Computed values

formula & space group & case & theory & remark & result \\
\hline
Mg4TiN4 & P-1, no. 2 & Mg on the Ti site, defect formation energy minimized over growth conditions & r2SCAN with HSE06 band edges & further charges may be stable & defect formation energy with E_F halfway between the VBM and CBM 2.73 eV \\
Nb5Ga2Ge & I4/mcm, no. 140 & - & DFT-r2SCAN & - & germanium 4s occupation number per atom 1.2; DOS-weighted average of E − E_F over occupied Ge 4s states -9.25 eV; germanium 4p occupation number per atom 2.9; DOS-weighted average of E − E_F over occupied Ge 4p states -3.24 eV \\
γ-B & - & B interstitial, defect formation energy minimized over growth conditions & r2SCAN with HSE06 band edges & further charges may be stable & ΔE_f(q = +3) with the Fermi energy at the VBM 1.69 eV; ΔE_f(q = +2) with the Fermi energy at the VBM 2.10 eV; ΔE_f(q = +1) with the Fermi energy at the VBM 2.59 eV; ΔE_f(q = 0) with the Fermi energy at the VBM 4.76 eV \\
Na3GeTe3(011) surface & P21/c, no. 14 & top layer Na, then Na, from the bulk band edges & r2SCAN+rVV10 & - & surface electron affinity (EA) 2.63 eV \\
InGa7As8 & F-43m & holes & r2SCAN with spin–orbit coupling & The undoped crystal's own electrons and holes change the coefficient by 10 μV/K or more up to 10¹⁸ per cm³ at 900 K, and the second set's often at heavier doping and lower temperature too. Those values hang on the gap, and on giving electrons and holes the same relaxation time. r2SCAN usually makes a gap too narrow. HSE06 gives these bands a gap of 1.00 eV & 900 K Seebeck coefficient when doped to 1e+18 carriers per cubic centimeter 223 μV K⁻¹; 900 K Seebeck coefficient when doped to 1e+19 carriers per cubic centimeter 423 μV K⁻¹; 900 K Seebeck coefficient when doped to 1e+20 carriers per cubic centimeter 244 μV K⁻¹; 900 K Seebeck coefficient when doped to 1e+21 carriers per cubic centimeter 102 μV K⁻¹ \\
C16H21ClNRu & P-1, no. 2 & - & r2SCAN+rVV10 & - & formation enthalpy -0.11 eV atom⁻¹ \\
TaNbIr6 & P4/mmm & - & DFT-r2SCAN & metallic, and in good metals electrons carry most of the heat & bulk-to-shear modulus ratio 1.52; P-wave velocity V_P 5.70 km/s; v_t 3.37 km/s; average sound velocity 3.74 km/s; characteristic Debye temperature Θ 453 K; minimum lattice thermal conductivity 1.1 W/m-K \\
Ra2Cu2NpSe5 & C2/m, no. 12 & - & r2SCAN+rVV10 shifted to the HSE06 gap & - & calculated offset of the absorption onset above the band gap 0.39 eV; threshold energy for direct absorption of 10 per micrometer 1.72 eV; linear absorption coefficient (direct transitions, 589 nm) 15 per μm; photovoltaic efficiency limit of a 0.5 μm film from direct optical transitions 21.8 % \\
Aurivillius-phase BaBi2Ta2O9 & I4/mmm, no. 139 & - & DFT-r2SCAN & - & pressure shift rate of the highest-frequency vibrational mode 5.2 cm-1/GPa; −∂ln ν/∂ln V for the topmost phonon mode 0.84; lowest Grüneisen parameter among modes from 50 cm-1 upward 0.2; K_0 126 GPa \\
Tl5S2I & I4/mcm, no. 140 & - & r2SCAN+rVV10 & - & V/N 30.5 Å³/atom \\
PbSiO4 & I41/amd, no. 141 & - & r2SCAN+rVV10 & - & shear modulus μ 70 GPa; Young's modulus E 184 GPa \\
Sc6AgAu5 & Cmmm, no. 65 & - & DFT-r2SCAN & - & R at λ = 450 nm 30 %; R at λ = 550 nm 30 %; R at λ = 633 nm 49 %; R at λ = 650 nm 51 % \\